Cu₃IO₄ (#225) / r²SCAN / net magnetic moment 0.00 μB per formula unit
WMn₂B₂ (#87) / r²SCAN / net moment 4.56 μB/formula unit
BaZrN₂ (#129) / r2SCAN+rVV10 / magnetic moment per formula unit 0.00 μB
Rb₂NiBr₅ (#107) / r²SCAN / net magnetisation 1.00 μB per formula unit
Ca₂FeCrO₅ (#46) / r2SCAN+U / net magnetic moment 0.00 μB per formula unit
cubic LaFeO3 (Pm-3m) / optB88-vdW+U+SOC (remark: another spin order may be lower) / net moment 5.00 μB/formula unit
TaTi₂ (#227) / HSE06 (remark: another spin order may be lower) / total magnetic moment per formula unit 2.52 μB
KCu(CO₃)F (#26) / r²SCAN / magnetic moment 0.00 μB/formula unit
HfMo₇S₁₆ (#8) / r2SCAN+D4 / net magnetic moment 0.00 μB/formula unit
La2InTe (Cmcm) / r2SCAN+rVV10 / total magnetic moment 0.00 μB per formula unit
GaAlO₃ (#11) / r²SCAN / total spin moment 0.00 μB per formula unit
VWCo₂Sb₂ (#115) / optB86b-vdW (remark: another spin order may be lower) / magnetic moment 2.94 μB/formula unit
hexagonal zinc telluride (#186) / HSEsol / net magnetic moment 0.00 μB per formula unit
FeVBO₄ (#62) / PBE+U (remark: another spin order may be lower) / magnetic moment 2.00 μB per formula unit
MgHgNi2O4 (P-3m1) / r2SCAN+U / magnetic moment 0.00 μB/formula unit
Ni₂Co₃O₈ (#12) / r²SCAN / total magnetic moment per formula unit 0.00 μB
Rb₃Fe₂O₃(PO₄) (#8) / PBE / magnetic moment 0.00 μB per formula unit
EuHg₂O₂F₂ (#127) / PBE+U / magnetic moment per formula unit 0.00 μB
LiTi2F6 (F222) / r2SCAN+U / total magnetic moment per formula unit 0.00 μB
La₂CoGaO₆ (#148) / r2SCAN+U / total magnetic moment per formula unit 0.00 μ_B
NH₄HPCl₃ (#2) / r2SCAN+D4 / magnetic moment per formula unit 0.00 μB
V₃Ni₂₀B₆ (#225) / r²SCAN (remark: the magnetic order is undecided) / net magnetic moment 1.29 μB per formula unit
lithium orthothiophosphate (#121) / r2SCAN+rVV10 / total magnetic moment 0.00 μB/formula unit
YMg₂Au₃ (#164) / r²SCAN / total magnetic moment per formula unit 0.00 μ_B